[r2SCAN] (110)-oriented intermetallic Fe2HfAl surface (Fm-3m): work function = 4.4 eV
[r2SCAN] (001)-oriented intermetallic FeCo3 surface (P4/mmm), Co termination above Co and Co: work function = 3.9 eV
[r2SCAN] copper manganese titanium sulfide Cu2MnTi3S8 (R-3m), (10-11) facet, Ti termination above Cu: work function = 3.4 eV
[r²SCAN+rVV10] (01-11)-oriented GaGeSb surface (P-3m1), GaGeSb termination above GaGeSb: work function = 5.0 eV